Sr₄ZnCdGe₄O₂S₁₂ (space group #81) by LDA (remark: doubtful) → orientationally averaged effective hole mass (harmonic average) 1.593 m_e
Mo2RuNiSi2 (space group R3m) by r2SCAN → magnetic moment per atom 0.32 μB/atom
La₆FeNiIn₂ (space group #107) by r2SCAN → Vzz at the Fe nucleus 2.37 ×10²¹ V/m², asymmetry parameter of the electric field gradient at Fe 0.00, Vzz at the Ni nucleus -2.15 ×10²¹ V/m², asymmetry parameter of the electric field gradient at Ni 0.00, magnitude of the Ni quadrupole coupling constant 8.42 MHz, highest NQR transition frequency for Ni 4.21 MHz
C13H13Cl2NO (space group P21) by r²SCAN+rVV10 → average C Bader charge 0.09 e, average H Bader charge 0.05 e, average O Bader charge -0.73 e, average N Bader charge -0.55 e, average Cl Bader charge -0.24 e